Simulation summary

According to r2SCAN, Sc2PtAu in Fm-3m, #225 has an energy above hull of 18 meV/atom, a cohesive energy of 5.36 eV/atom, a states at Fermi level of 0.61 per eV per atom, an unenhanced Sommerfeld coefficient of 5.72 mJ/(mol K²), a density of 10.81 g/cm³ and a formation energy with spin-orbit coupling of -1.079 eV/atom.
According to r2SCAN, Fe8Ni2Ge in C2/m, #12 has an energy above hull of 59 meV/atom, a cohesive energy of 4.62 eV/atom, a states at Fermi level of 0.59 per eV per atom, an unenhanced Sommerfeld coefficient of 15.3 mJ/(mol K²) and a density of 8.15 g/cm³.
According to r2SCAN, MnFe3Pt12 in P4/mmm, #123 has an energy above hull of 3 meV/atom, a cohesive energy of 5.69 eV/atom, a states at Fermi level of 0.78 per eV per atom, an unenhanced Sommerfeld coefficient of 29.4 mJ/(mol K²), a density of 18.06 g/cm³ and a formation energy with spin-orbit coupling of -0.330 eV/atom.
At the r2SCAN+U+rVV10 level, TlSrMn2Br8 in P-3, #147 shows an energy above hull of 166 meV/atom, a states at Fermi level of 0.81 per eV per atom, an unenhanced Sommerfeld coefficient of 22.9 mJ/(mol K²), a density of 4.29 g/cm³ and a formation energy with spin-orbit coupling of -1.235 eV/atom.
According to r2SCAN, TaPd6Sb in P4/mmm, #123 has an energy above hull of 43 meV/atom, a cohesive energy of 4.80 eV/atom, a states at Fermi level of 0.62 per eV per atom, an unenhanced Sommerfeld coefficient of 11.60 mJ/(mol K²), a density of 12.36 g/cm³ and a formation energy with spin-orbit coupling of -0.412 eV/atom.
At the r2SCAN level, La2Pt9Al16 in Immm shows an energy above hull of 0.0 meV/atom, a cohesive energy of 5.39 eV/atom, a states at Fermi level of 0.24 per eV per atom, an unenhanced Sommerfeld coefficient of 15.4 mJ/(mol K²), a density of 8.96 g/cm³ and a formation energy with spin-orbit coupling of -1.067 eV/atom.
At the r2SCAN level, TiMo4Al in C2/m shows an energy above hull of 89 meV/atom, a cohesive energy of 5.28 eV/atom, a states at Fermi level of 0.77 per eV per atom, an unenhanced Sommerfeld coefficient of 10.92 mJ/(mol K²) and a density of 8.14 g/cm³.
At the r2SCAN level, FeSi-type CoGe shows an energy above hull of 84 meV/atom, a cohesive energy of 4.32 eV/atom, a states at Fermi level of 0.25 per eV per atom, an unenhanced Sommerfeld coefficient of 1.18 mJ/(mol K²) and a density of 9.05 g/cm³. Experimentally, CoGe (Ni3Sn4 type, C2/m) has a density of 8.24 g/cm³ (pycnometric).
At the r2SCAN level, BaRh2GaP in I4mm shows an energy above hull of 0.0 meV/atom, a cohesive energy of 4.81 eV/atom, a states at Fermi level of 0.21 per eV per atom, an unenhanced Sommerfeld coefficient of 2.55 mJ/(mol K²) and a density of 7.11 g/cm³.
At the r2SCAN+U+rVV10 level, RbCdCo2Br8 in R-3, #148 shows an energy above hull of 103 meV/atom, a states at Fermi level of 0.88 per eV per atom, an unenhanced Sommerfeld coefficient of 24.7 mJ/(mol K²) and a density of 4.44 g/cm³.
At the r2SCAN+rVV10 level, Sr2Ga in C2/m, #12 shows an energy above hull of 8 meV/atom, a cohesive energy of 2.64 eV/atom, a states at Fermi level of 0.50 per eV per atom, an unenhanced Sommerfeld coefficient of 3.51 mJ/(mol K²) and a density of 3.44 g/cm³.
According to r2SCAN, Co3Zn2 in R-3m, #166 has an energy above hull of 86 meV/atom, a cohesive energy of 3.38 eV/atom, a states at Fermi level of 0.55 per eV per atom, an unenhanced Sommerfeld coefficient of 6.55 mJ/(mol K²) and a density of 8.70 g/cm³.
According to r2SCAN, Ti4ZnSi7 in I-4m2, #119 has an energy above hull of 33 meV/atom, a cohesive energy of 4.92 eV/atom, a states at Fermi level of 0.37 per eV per atom, an unenhanced Sommerfeld coefficient of 10.6 mJ/(mol K²) and a density of 4.38 g/cm³.
At the r2SCAN+rVV10 level, EuBi2 in I41/amd, #141 shows an energy above hull of 9 meV/atom, a cohesive energy of 3.25 eV/atom, a states at Fermi level of 0.47 per eV per atom, an unenhanced Sommerfeld coefficient of 3.33 mJ/(mol K²), a density of 10.1 g/cm³ and a formation energy with spin-orbit coupling of -0.762 eV/atom.
At the r2SCAN level, Ba7RhAu4 in Cm shows an energy above hull of 30 meV/atom, a cohesive energy of 3.36 eV/atom, a states at Fermi level of 0.68 per eV per atom, an unenhanced Sommerfeld coefficient of 19.2 mJ/(mol K²), a density of 6.58 g/cm³ and a formation energy with spin-orbit coupling of -0.566 eV/atom.
According to r2SCAN, Ta12Sn3As in Pmmm, #47 has an energy above hull of 53 meV/atom, a cohesive energy of 6.87 eV/atom, a states at Fermi level of 0.99 per eV per atom, an unenhanced Sommerfeld coefficient of 37.3 mJ/(mol K²), a density of 14.9 g/cm³ and a formation energy with spin-orbit coupling of -0.119 eV/atom.